| Crystal | Symmetry | System | experiment | Theory | Result |
|---|---|---|---|---|---|
| BAsO4 | I-4 | on the lattice of BPO4 | - | PBE0@PBE | calculated smallest direct gap 7.426 eV |
| NbBeB | I41md | - | - | DFT (r2SCAN) | mean linear thermal expansion at 300 K in the full quasi-harmonic approximation by r2SCAN 5.5 10⁻⁶/K; share of the other modes' expansion at 300 K that stiffening modes cancel, by r2SCAN 0.0 % |
| TiAl2 | Cmcm | - | TiAl2 (I41/amd): density 3.512 g/cm³ (X-ray density) | DFT (PBEsol) | density 3.562 g/cm³; mean distance to the nearest neighbour 2.722 Å; lattice constant a 3.936 Å; lattice constant b 12.84 Å; lattice constant c 3.758 Å; mean distance from the Al site to its first shell of neighbours 2.809 Å |
| HfCdBr₆ | P3̄1c | - | - | r²SCAN+rVV10 | density 5.20 g/cm³; energy above competing phases -1 meV/atom; cohesive energy 3.49 eV/atom |
| Sn₂SeS | Pmc2₁ | - | - | rev-vdW-DF2 | energy of formation -0.50 eV/atom |
| La13Rh4Sb9Se4 | R3 | - | - | DFT (PBEsol) | volume 29.0 Å³/atom |
| ZnHgS₂ | R3m | - | - | Stillinger-Weber (force field) | volume 22.3 Å³/atom |
| Cd₂PI | P4̄m2 | - | - | r²SCAN+rVV10 | shear modulus 12.3 GPa; Young's modulus 33.6 GPa |
| PbYK | Pnma | - | - | hybrid DFT (HSE06) | calculated least direct gap 1.20 eV |
| BAl₂P₂As | P3m1 | - | - | PET-MAD-S 1.6 (machine-learned potential) | lowest optical phonon at the zone centre (negative if imaginary) 101.8 cm⁻¹; mean lattice thermal conductivity at 300 K 60.13 W/(m K); lattice thermal conductivity across the c axis at 300 K 64.45 W/(m K); lattice thermal conductivity along the c axis at 300 K 51.51 W/(m K); mean lattice thermal conductivity at 300 K with a single isotope of each element 60.55 W/(m K) |
| LuGe₂Si | Cmcm | - | - | r²SCAN+rVV10 | density 7.69 g/cm³; cohesive energy 4.79 eV/atom; states at Fermi level 0.279 per eV per atom |
| gamma-TiAl | P4/mmm | at 5 GPa | - | DFT (PBEsol) | volume 15.2 Å³/atom |
| hexagonal NiSb | - | - | - | DFT (PBEsol) | lowest optical phonon at the zone centre (negative if imaginary) 133.3 cm⁻¹; resistivity from phonons at 300 K (in the basal plane) 8.214 μΩ cm; resistivity from phonons at 300 K (along c) 10.56 μΩ cm; electron-phonon coupling constant λ 0.293; electrons' mean free path at 300 K 11.88 nm |
| hcp Li | P63/mmc | -1.5% uniaxial strain along [0001] | unstrained Li (Im-3m): resistivity 8.55 μΩ cm (273 K, conductivity) | DFT (PBEsol) | phonon-limited resistivity at 300 K 10.1 μΩ cm |
| LuLiSe₂ | R3̄m | - | - | DFT (PBE) | energy of formation -1.66 eV/atom |
| Ba₂As | I4/mmm | - | - | r²SCAN+rVV10 | density 5.22 g/cm³; energy above competing phases 65 meV/atom; states at Fermi level 0.52 per eV per atom |